First-principles data

At the r2SCAN+D3(BJ)-ATM level, the Cd1 Mg1 Se1 Te1(11-20) surface (#160) (film 11.0 angstroms in thickness) shows a surface electron affinity χ of 3.53 eV.
According to DFT (r2SCAN), the Cu1 La1 S1 Te1(011) surface (#14) (top layer Te, then La, from the bulk band edges) has a surface electron affinity χ of 3.28 eV.
According to r2SCAN+rVV10, the F8 O2 Sb1 Tc1(10-1) surface (#14) (top layer O (out of OF2), then O, F (out of OF2), Tc (out of TcF), 2 F, F, 2 F, F (out of TcF), OF (out of OF2), Sb, O, Sb, 2 F (out of OF2) and TcF, from the bulk band edges) has a surface electron affinity χ of 5.65 eV.
At the hybrid DFT (HSE06) level, the Lu1 O3 Y1(110) surface (#5) (top layer Lu3O3, then YO3, from the bulk band edges) shows a surface electron affinity χ of 0.40 eV.
At the hybrid DFT (HSE06) level, the (101) surface of BiPO4 (P21/m) (ending in O over O and BiP, from the bulk band edges) shows a surface electron affinity χ of 2.95 eV.
At the r2SCAN+rVV10 level, the Mn1 Sn4 Te5(130) surface (#79) (top layer Te, then MnSn4Te3, from the bulk band edges) shows a surface electron affinity χ of 3.88 eV.
According to DFT (r2SCAN), the (10-1) surface of La2SiO5 (C2/c) (ending in half a plane of O over O, from the bulk band edges) has a surface electron affinity χ of 1.00 eV.
At the DFT (r2SCAN) level, the F6 Fr1 Os1(11-20) surface (#148) (film 4.0 angstroms in thickness) shows a surface electron affinity χ of 4.95 eV.
At the hybrid DFT (HSE06) level, the B3 Cs1 O5(011) surface (#19) (top layer O, then CsB, from the bulk band edges) shows a surface electron affinity χ of 0.27 eV.
According to DFT (r2SCAN), the huntite-type HoAl3(BO3)4(11-23) surface (top layer O, then 2 O, O and Ho, from the bulk band edges) (remark: 4f levels left out) has a surface electron affinity χ of 1.41 eV.
At the hybrid DFT (HSE06) level, the (013) surface of DySI (Pmmn) (ending in I over Dy, I, S, S and Dy, from the bulk band edges) (remark: 4f levels left out) shows a surface electron affinity χ of 3.50 eV.
At the DFT (PBEsol) level, the Ba1 Ca1 O2(010) surface (#62) (film 9.2 angstroms in thickness) shows a surface electron affinity χ of 1.01 eV.